We ran GFN1-xTB (tight binding) on GaAl2As3 (I-4m2) and found that its volume of the conventional unit cell (12 atoms) is 269.3 Å³.